Simulation summary

According to r2SCAN+rVV10, monoclinic ordered NbSnTe<sub>1.5</sub>S<sub>1.5</sub>Se (space group Cm) has a cell volume V of 641.9 Å³ and a number of atoms in the cell of 24.
According to MACE-MPA-0 (machine-learned potential), trigonal WMo<sub>2</sub>CrN<sub>4</sub> (space group P3m1) has a unit cell volume (Z = 1) of 77.42 Å³.
At the r2SCAN+rVV10 level, tetragonal Y<sub>2</sub>BeC<sub>2</sub> (space group I4/mmm) shows a unit cell volume of 153.2 Å³, a number of formula units Z of 2 and a volume per atom of 15.32 Å³.
At the LDA level, tetragonal La<sub>4</sub>GeP (space group P4/mmm) shows a unit cell volume of 171.6 Å³ and a number of formula units Z of 1.
At the r²SCAN level, tetragonal LaYIn<sub>6</sub> (space group P4/mmm) shows a volume of the unit cell (8 atoms) of 206.1 Å³.
At the PBEsol level, tetragonal Ta<sub>2</sub>Ga<sub>3</sub> (space group P4/m) shows a unit cell volume (10 atoms) of 158.6 Å³ and a volume per atom of 15.86 Å³.
At the r²SCAN level, Ag2CuPSe4 (space group I-4) shows a unit cell volume of 373.1 Å³, a number of atoms in the cell of 16 and a volume per atom of 23.32 Å³.
According to CHGNet 0.3.0 (machine-learned potential), monoclinic CSi<sub>2</sub> (space group C2/m) has a unit cell volume (12 atoms) of 159.3 Å³.
According to r2SCAN+rVV10, monoclinic K<sub>2</sub>TiTe<sub>3</sub> (space group C2/m) has a conventional cell volume (24 atoms) of 798.7 Å³.
According to r²SCAN, triclinic Cs<sub>2</sub>Bi<sub>2</sub>O<sub>5</sub> (space group P1) has a unit cell volume (9 atoms) of 205.1 Å³ and a volume per atom of 22.79 Å³.
According to r²SCAN, rhombohedral NaCrSe<sub>2</sub> (space group R-3m) has a volume of the conventional unit cell (hexagonal axes, Z = 3) of 248.6 Å³.
At the r²SCAN level, double perovskite Sm<sub>2</sub>NiMnO<sub>6</sub> shows a volume of the conventional unit cell of 222.8 Å³, a number of formula units Z of 2 and a volume per atom of 11.14 Å³.
According to r²SCAN, orthorhombic Nb<sub>2</sub>Co<sub>3</sub>Ir<sub>3</sub> (space group Amm2) has a unit-cell volume (16 atoms) of 220.0 Å³ and a volume per atom of 13.75 Å³.
According to r2SCAN+U, orthorhombic bismuth chromite has a unit cell volume of 233.2 Å³ and a number of atoms in the cell of 20.
According to PBEsol, orthorhombic SnSi<sub>3</sub>C<sub>2</sub>Ge<sub>2</sub> (space group Pmm2) has a conventional cell volume of 130.1 Å³ and a number of formula units Z of 1.
At the r²SCAN level, cubic Mg<sub>3</sub>MnNi<sub>2</sub> (space group Fd-3m) shows a unit cell volume of 1504 Å³, a number of atoms in the cell of 96 and a volume per atom of 15.67 Å³.